Calculated properties

| crystal | symmetry | case | functional | result |
|---|---|---|---|---|
| ZrCoPdZn | #216 | - | r²SCAN | electrons per atom (filled shells, Zr 4d) 3.3; band centre from the Fermi level (filled shells, Zr 4d) -2.49 eV; electrons per atom (filled shells, Co 3d) 7.8; band centre from the Fermi level (filled shells, Co 3d) -2.07 eV; electrons per atom (filled shells, Pd 4d) 9.2; band centre from the Fermi level (filled shells, Pd 4d) -3.84 eV |
| Y8GaTe4Se3 | #166 | - | r2SCAN+rVV10 | resistivity times mean free path along worst axis 57.6 ×10⁻¹⁶ Ω m² |
| Fe2Co5Ni | #139 | - | r²SCAN | absorption of a small sphere in water (400 to 700 nm) 14 μm²/μm³; absorption of a small sphere in water (700 to 1350 nm) 4.3 μm²/μm³ |
| Pt8Ga2Sn | #12 | - | r²SCAN | interband ε2 (0.5 eV) 80; interband ε2 (0.75 eV) 51; interband ε2 (1 eV) 38; interband ε2 (1.25 eV) 32; interband ε2 (1.5 eV) 29; interband ε2 (2 eV) 20 |
| CaNbPd6 | #225 | - | r²SCAN | volume 15.9 Å³/atom |
| La2NiO4 | #138 | - | r2SCAN+U | distance to the next valence band of its spin 0.00 eV |
| Zr4Ni | I4/mmm | - | r²SCAN | density of states within about 0.2 eV of the Fermi level 1.045 states/eV per atom |
| C4H13Cl2N5O2 | #15 | - | HSE | theoretical least direct gap 4.88 eV; theoretical band gap with spin-orbit coupling 4.78 eV |
| In4GeS4 | #205 | holes | r2SCAN + SOC | Seebeck coefficient at 300 K (doping 1e+18 per cm³) 567 μV/K; Seebeck coefficient at 300 K (doping 1e+19 per cm³) 371 μV/K; Seebeck coefficient at 300 K (doping 1e+20 per cm³) 188 μV/K |
| Ca2ZnAsP | #36 | - | r²SCAN | energy above hull 0.0 meV/atom; cohesive energy 3.54 eV/atom; density 3.65 g/cm³ |
| Mg3Pt4Ge4 | Immm | - | r²SCAN | width of hyperbolic range 0.00 eV; mean interband ε2 from 800 to 2500 nm 35 |
| Li2TlCrBr6 | #146 | - | HSE | theoretical band gap 2.27 eV |